Simulation summary

When tetragonal intermetallic TaNi2Al3 (#123) is calculated with PET-OMat-S (machine-learned potential), the elastic constant C44 is 118.7 GPa, the Poisson's ratio (Hill average) is 0.295, the longitudinal speed of sound in a polycrystal is 5.786 km/s, the transverse speed of sound in a polycrystal is 3.117 km/s and the elastic Debye temperature is 434.4 K.